Computed values

Within DFT-HSE06, gold cadmium iodide (Au2CdI4) (No. 121) is found to have a volume of the unit cell of 533.3 Å³ and a number of atoms in the cell of 14. TeSe4 (No. 9) was studied in r2SCAN+D4, where its unit cell volume (Z = 4) equals 658.2 Å³. Within DFT-HSE06, magnesium zinc oxide (MgZn2O3) (No. 164) is found to have a unit-cell volume (Z = 1) of 57.60 Å³ and a volume per atom of 9.600 Å³. intermetallic BaLa2Fe (No. 166) was studied in DFT-r2SCAN, where its unit cell volume (hexagonal axes, Z = 3) equals 443.4 Å³. Within DFT-r2SCAN, calcium iron nitride (Ca2Fe2N3) (No. 12) is found to have a volume of the conventional unit cell of 184.5 Å³, a number of atoms in the cell of 14 and a volume per atom of 13.18 Å³. sodium lithium palladium oxide (NaLiPd3O4) (No. 44) was studied in MS1, where its cell volume V equals 218.6 Å³ and its number of atoms in the cell equals 18. strontium titanium niobium oxide (SrTiNb2O8) (No. 12) was studied in DFT-HSE06, where its volume of the unit cell equals 380.7 Å³ and its number of formula units Z equals 2. Within DFT-r2SCAN, intermetallic V5Mo4Cr2 (No. 2) is found to have a cell volume of 153.9 Å³ and a number of atoms in the cell of 11. copper aluminum indium sulfide (Cu4AlInS6) (No. 8) was studied in DFT-HSE06, where its unit cell volume equals 462.0 Å³, its number of atoms in the cell equals 24 and its volume per atom equals 19.25 Å³. Within DFT-PBE, intermetallic Pr4NiIn (No. 216) is found to have a volume of the unit cell (96 atoms) of 2806 Å³ and a volume per atom of 29.23 Å³. Within DFT-r2SCAN, yttrium zirconium germanide (Y2ZrGe2) (No. 127) is found to have a unit cell volume (Z = 2) of 229.4 Å³. lanthanum yttrium sulfide (La3YS6) (No. 156) was studied in DFT-r2SCAN, where its conventional cell volume (Z = 1) equals 260.6 Å³. intermetallic Mo6RhNi (No. 200) was studied in SevenNet-0 (machine-learned potential), where its conventional cell volume equals 122.2 Å³ and its number of formula units Z equals 1. Within DFT-r2SCAN, TaS2Cl2 (No. 12) is found to have a cell volume V of 458.0 Å³, a number of atoms in the cell of 20 and a volume per atom of 22.90 Å³. Within DFT-r2SCAN, intermetallic Zr2Fe17 (No. 194) is found to have a cell volume (38 atoms) of 500.8 Å³. Within DFT-PBEsol, Ta2Nb3N5 (P-6m2) is found to have a cell volume V (10 atoms) of 106.5 Å³.